## GdCu8Mg3Si4PTe3Se12 [Pm]
r2SCAN results
unit cell volume (32 atoms): 739.8 Å³

## ZnGa3Ge4 [Imm2]
PET-OMAD-S (machine-learned potential) results
remark: doubtful: it relaxed to a cell whose proportions differ from the given one's by over 8%
unit cell volume (Z = 2): 288.1 Å³
volume per atom: 18.01 Å³